Simulation summary

* Nb2PtNiCu2Al2 [P-4m2]: GGA-PBEsol volume of the conventional unit cell 112.7 Å³, number of formula units Z 1
* Ga6N3As2Sb [Cm]: r²SCAN unit cell volume (24 atoms) 414.4 Å³, volume per atom 17.27 Å³
* TaNiSi [Pnma]: PET-OMat-S (machine-learned potential) unit cell volume 162.0 Å³, number of formula units Z 4
* TaSiC2 [P-4m2]: PET-MAD-S 1.6 (machine-learned potential) conventional cell volume (Z = 1) 48.85 Å³
* LiFeHf2O6 [R3]: MACE-MPA-0 (machine-learned potential) cell volume V (hexagonal axes, Z = 3) 349.7 Å³
* Rb3TaO8 [I-42m]: GGA-PBEsol unit-cell volume 397.2 Å³, number of atoms in the cell 24, volume per atom 16.55 Å³
* Pd2Au3 [C2/m]: r²SCAN cell volume (Z = 2) 164.4 Å³
* Y2Pd12BiP [I4/mmm]: SevenNet-0 (machine-learned potential) conventional cell volume (Z = 2) 550.6 Å³
* CaCr2O(PO4)2 [Pnma]: r2SCAN+U volume of the unit cell 651.8 Å³, number of formula units Z 4
* Na2LiSb [Fm-3m]: GGA-PBEsol volume of the conventional unit cell (16 atoms) 385.1 Å³
* CsNaSe [P4/nmm]: GGA-PBEsol unit cell volume 195.6 Å³, number of formula units Z 2, volume per atom 32.60 Å³
* TaNbC2 [R3m]: GGA-PBEsol unit cell volume (hexagonal axes) 134.2 Å³, number of formula units Z 3
* Ca5Cr3O12Cl [P63]: r2SCAN+U unit cell volume 601.4 Å³, number of formula units Z 2, volume per atom 14.32 Å³
* NaGdAs2O7 [C2]: r²SCAN cell volume (Z = 2) 324.9 Å³
* PdNi3 [Cmmm]: PW91 volume of the conventional unit cell (Z = 2) 96.18 Å³
* LiIrO2 [R-3m]: r²SCAN volume of the unit cell (hexagonal axes, Z = 3) 117.8 Å³